Calculated properties

r²SCAN+U+rVV10 run on K₃Cu₂MnBr₉ (space group P3̄m1, #164) finished: magnetic moment per atom = 0.0 μB per atom